Formula; Symmetry; Functional; Result
RhFe3Ta2; P63/mmc; r²SCAN; "shortest Fe–Fe bond length 2.35 Å; Fe–Rh nearest-neighbor distance 2.50 Å; Ta–Fe nearest-neighbor distance 2.84 Å"
NdBaNaGe3O9; P212121; r²SCAN; "Ge–O nearest-neighbor distance 1.71 Å; Na–O nearest-neighbor distance 2.33 Å; Nd–O nearest-neighbor distance 2.35 Å; Ba–O nearest-neighbor distance 2.70 Å"